ZrNi2Ir (P4/mmm) / r²SCAN / average interband ε₂ between 800 and 2500 nm: 26